First-principles data

Within PET-OMat-S (machine-learned potential), Fe2AlB2 [Cmmm] is found to have a conventional cell volume of 90.50 Å³ and a number of atoms in the cell of 10.
Li$_4$SrP$_2$ [R$\bar{3}$m] was studied in DFT (LDA), where its volume of the conventional unit cell (hexagonal axes) equals 353.7 Å³, its number of atoms in the cell equals 21 and its volume per atom equals 16.84 Å³.
Y$_4$BiAs$_3$ [P6$_3$/mmc] was studied in r2SCAN+rVV10, where its cell volume equals 416.6 Å³, its number of formula units Z equals 2 and its volume per atom equals 26.04 Å³.
Within DFT (LDA), rocksalt lead monoselenide is found to have a unit cell volume (Z = 4) of 216.4 Å³.
Within rev-vdW-DF2, V$_2$Pt$_3$S$_5$Se$_5$ [P3m1] is found to have a conventional cell volume of 293.1 Å³ and a number of atoms in the cell of 15.
UGeTe$_4$ [Cmc2$_1$] was studied in HSE06+D3, where its volume of the conventional unit cell equals 708.5 Å³, its number of atoms in the cell equals 24 and its volume per atom equals 29.52 Å³.
ordered Ge$_{0.5}$Si$_{0.5}$O$_2$ [P$\bar{4}$2$_1$m] was studied in DFT-PBE, where its cell volume V (12 atoms) equals 106.4 Å³.
Within PET-OMat-S (machine-learned potential), Y$_2$PtCu [Amm2] is found to have a volume of the conventional unit cell of 176.4 Å³ and a number of formula units Z of 2.
Zr$_5$TlB$_8$Bi [P$\bar{6}$m2] was studied in r2SCAN+rVV10, where its volume of the unit cell equals 399.0 Å³, its number of atoms in the cell equals 30 and its volume per atom equals 13.30 Å³.
Within AM05, La$_2$YTi [Pmmm] is found to have a conventional cell volume (4 atoms) of 114.5 Å³.
B19 WIr [Pmma] was studied in DFT-PBEsol, where its volume of the conventional unit cell equals 58.98 Å³ and its number of formula units Z equals 2.
Within PBE+U, Sr2CoSbO6 [C2/m] is found to have a cell volume V of 255.8 Å³ and a number of atoms in the cell of 20.
AgRhCl$_6$ [C2/m] was studied in r2SCAN+rVV10, where its unit-cell volume equals 393.1 Å³, its number of formula units Z equals 2 and its volume per atom equals 24.57 Å³.
Within r2SCAN+rVV10, Rb2PbCl2F2 [Pnma] is found to have a unit cell volume (Z = 4) of 740.6 Å³ and a volume per atom of 26.45 Å³.
BaLaAu$_2$Sn$_2$ [C2/m] was studied in WC, where its unit-cell volume equals 332.8 Å³, its number of atoms in the cell equals 12 and its volume per atom equals 27.73 Å³.
CdSc$_2$S$_4$ thiospinel was studied in RPBE, where its cell volume (56 atoms) equals 1310 Å³ and its volume per atom equals 23.39 Å³.
Cs$_3$K$_3$MgF$_8$ [R$\bar{3}$m] was studied in DFT (r2SCAN), where its cell volume V (hexagonal axes) equals 994.9 Å³, its number of formula units Z equals 3 and its volume per atom equals 22.11 Å³.
WZ gallium monoarsenide was studied in Tersoff (force field), where its unit cell volume equals 90.31 Å³, its number of atoms in the cell equals 4 and its volume per atom equals 22.58 Å³.
Within B3LYP, BaSm$_2$Ti$_4$O$_{12}$ [Pm] is found to have a volume of the unit cell (171 atoms) of 2156 Å³ and a volume per atom of 12.61 Å³.
Within PET-MAD-S 1.6 (machine-learned potential), LaYBiSe [Cm] is found to have a volume of the conventional unit cell of 239.9 Å³ and a number of atoms in the cell of 8.
Within DFT-PBEsol, Zr2O3 [P-4m2] is found to have a unit-cell volume of 55.25 Å³ and a number of formula units Z of 1.
Within DFT-PBEsol, Hf$_4$InGa [Cmmm] is found to have a cell volume V of 244.1 Å³ and a number of formula units Z of 2.
CBr4 [I-42m] was studied in SCAN+rVV10, where its cell volume equals 292.1 Å³, its number of formula units Z equals 2 and its volume per atom equals 29.21 Å³.
NbTi$_2$O$_6$ [P$\bar{3}$1m] was studied in MACE-MPA-0 (machine-learned potential), where its unit cell volume (9 atoms) equals 99.80 Å³ and its volume per atom equals 11.09 Å³.
Na$_2$BeSiO$_4$ [I$\bar{4}$] was studied in DFT (r2SCAN), where its volume of the conventional unit cell (Z = 2) equals 168.0 Å³.
Within r2SCAN+rVV10, Bi$_2$InO$_2$F$_5$ [Cm] is found to have a unit cell volume of 277.0 Å³ and a number of atoms in the cell of 20.
Within PBEsol+U, Nowotny–Juza lithium zinc arsenide is found to have a cell volume V of 201.3 Å³ and a number of atoms in the cell of 12.
Within WC, KBiF₆ [P4₂/mcm] is found to have a volume of the conventional unit cell of 289.7 Å³ and a number of formula units Z of 2.
Within r2SCAN+U, NiV2O5 [C2/c] is found to have a cell volume V (Z = 4) of 323.5 Å³ and a volume per atom of 10.11 Å³.
Within DFT (r2SCAN), chalcopyrite CuBS$_2$ is found to have a cell volume V of 224.8 Å³ and a number of atoms in the cell of 16.
TiCoCu [Cmcm] was studied in SevenNet-0 (machine-learned potential) (remark: doubtful: it relaxed to a cell whose proportions differ from the given one's by over 8%), where its unit cell volume equals 150.6 Å³ and its number of atoms in the cell equals 12.
SrVO$_3$F [P$\bar{6}$2c] was studied in DFT (r2SCAN), where its unit-cell volume (Z = 6) equals 516.6 Å³.